Computed values

[HSE] tetragonal AgLiCdSiS4 [I-4]: cell volume V (16 atoms) = 342.9 Å³
[r2SCAN+rVV10] triclinic LaVS4 [P-1]: volume of the conventional unit cell (Z = 12) = 1543 Å³
[HISS] tetragonal Sr2Cr3As2O2 [I-4m2]: cell volume (18 atoms) = 316.0 Å³
[r2SCAN+D3(BJ)-ATM+SOC] Na2InGaTe4 [I-42m]: cell volume V = 569.8 Å³, number of formula units Z = 2, volume per atom = 35.61 Å³